DFT results

- antiperovskite Sc3InN (Pm-3m): PET-OMat-S (machine-learned potential) unit cell volume (5 atoms) 89.47 Å³
- In2Te (Cmcm): vdW-DF-cx unit cell volume (12 atoms) 367.9 Å³, volume per atom 30.66 Å³